Formula, Symmetry, Case, Method, Remark, Result
RbMgTiF₆, Imma, -, r²SCAN+U, -, conduction-band density-of-states effective mass 10 m_0; N_C (300 K) 8.1e+20 per cm³; CB1–CB2 separation within the CBM spin channel 0.07 eV; absolute energy difference between the majority- and minority-spin conduction band edges 0.63 eV; effective hole mass 38 m_0; DOS effective mass m*_DOS (holes) 21 m_0
RhSn, P6₃/mmc, -, optB88-vdW, without LO-TO splitting, highest phonon wavenumber at q = 0 (without LO–TO splitting) 193 cm^-1
CrTiSnO6, P42nm, -, r²SCAN+SOC, -, orbital contribution to the Cr magnetic moment with spins oriented along the c axis -0.030 Bohr magnetons
SnGeO₂, P4/nmm, uniaxially strained by +2% along [100], rev-vdW-DF2, -, wavenumber of the lowest-lying optical phonon at the Brillouin zone centre (negative if imaginary) -37.70 cm^-1